Computed values

crystal & symmetry & system & method & remark & result \\
\hline
monolayer BiOI on a NbSe$_{2}$ electrode & - & - & r²SCAN+rVV10 with HSE06 band edges & this method failed a lab check: a barrier's change between two contacts, against spectra & hole barrier 1.18 eV \\
Bi$_{3}$CsSn$_{4}$ & P4/mmm & - & TASK & - & theoretical band gap 0.00 eV \\
GeSc$_{4}$Te$_{3}$ & I4/mmm & - & r2SCAN & - & shear modulus 41.4 GPa; Young's modulus 103 GPa; Poisson ratio 0.25; density 5.38 g/cm³; hydrostatic bulk modulus 67.2 GPa; universal anisotropy index 0.82 \\
Li2Ba2ZrS5 & C2/m & (010) surface, 8.0 Å film & HISS+SOC & doubtful: it includes the strain energy of another functional's geometry & surface energy 0.57 J/m² \\
Br$_{4}$Cs$_{2}$CuI$_{2}$ & I4/mmm & - & r²SCAN+rVV10 & - & effective density of valence states at 300 K 1.4e+20 per cm³; distance to the next valence band of its spin 0.41 eV; distance to the valence top of the other spin 0.36 eV \\
Ta(110) on TiAl-ended Ti3AlC(111) (antiperovskite structure) & - & - & r²SCAN+rVV10 & - & work of separation 4.79 J/m²; work of adhesion (at most twice the metal's surface energy) 4.79 J/m²; contact angle 47.5 degrees; spacing 2.30 Å \\
In$_{0.125}$Al$_{0.1875}$Ga$_{0.6875}$As/In$_{0.25}$Ga$_{0.75}$P heterojunction, (001) orientation, at the in-plane lattice constant of GaAs & - & - & HSE06 with spin–orbit coupling & - & electron barrier from the first layer into the second 0.210 eV; hole barrier from the first layer into the second 0.325 eV; theoretical first layer's gap 1.384 eV; theoretical second layer's gap 1.919 eV \\
Sc4In3N7 & R3m & -4.5% uniaxial strain along [0001] & LDA & - & theoretical band gap 0.77 eV \\
Rb2FeTiO4 & I-4 & - & r²SCAN+U & - & shear modulus 24 GPa; Young's modulus 64 GPa \\
MoTa$_{3}$W$_{2}$ & Cmmm & - & r2SCAN & - & density of states within about 0.4 eV of the Fermi level 0.747 states/eV per atom \\
MoTe2 & P-6m2 & electrons & HSE06 with spin–orbit coupling & - & Seebeck coefficient at 300 K (doping 1e+18 per cm³) -608 μV/K; Seebeck coefficient at 300 K (doping 1e+19 per cm³) -410 μV/K; Seebeck coefficient at 300 K (doping 1e+20 per cm³) -220 μV/K; Seebeck coefficient at 300 K (doping 1e+21 per cm³) -76 μV/K \\
HfRh$_{2}$Zr$_{3}$ & P4mm & - & r2SCAN & - & interband ε2 (0.5 eV) 78; interband ε2 (0.75 eV) 52; interband ε2 (1 eV) 30; interband ε2 (1.25 eV) 25; interband ε2 (1.5 eV) 27; interband ε2 (2 eV) 28 \\
Au$_{4}$In$_{3}$Pd$_{2}$ & C2/c & - & PBEsol & - & formation energy -0.28 eV per atom \\
FeNa$_{4}$O$_{6}$Zn & C2 & 57Fe Mössbauer resonance & r2SCAN & - & isomer shift against α-iron (Fe) -0.23 mm/s; quadrupole splitting (Fe) 0.33 mm/s; field gradient Vzz (Fe) 1.74 ×10²¹ V/m²; field gradient's asymmetry (Fe) 0.89; spin moment in atomic sphere (Fe) 2.39 μB \\
Ni(111) on LaGaO3(100) (orthorhombic perovskite structure) & - & - & r²SCAN+rVV10 & this method failed a lab check: a work of adhesion's change between two substrates & work of separation 1.60 J/m²; work of adhesion (at most twice the metal's surface energy) 1.60 J/m²; contact angle 111 degrees \\
Au$_{5}$Pd$_{4}$ & Immm & - & r2SCAN & - & resistivity times mean free path along worst axis 13.0 ×10⁻¹⁶ Ω m² \\